[r2SCAN+rVV10] Immm Nb3B4(101) on R-3m Ge4As2Te7(0001) (remark: this method failed a lab check: work of separation): work of separation = 2.27 J/m²
[r2SCAN+rVV10] tetragonal Ga2AsP(100) [zincblende (110)] deposited on cubic ZnS(110): work of separation = 1.69 J/m², shortest distance across = 2.32 Å, interface dipole = -0.02 eV
[r2SCAN+rVV10] P4mm PbTiO3(210) on C2/c Li3TaO4(001): work of separation = 1.51 J/m², shortest distance across = 1.86 Å, interface dipole = -0.0482 eV
[r2SCAN+rVV10] film of Pd(001) on Li3PO4(010) (remark: this method failed a lab check: a work of adhesion's change between two substrates): work of separation = 0.77 J/m², work of adhesion (at most twice the metal's surface energy) = 0.77 J/m², contact angle = 129 degrees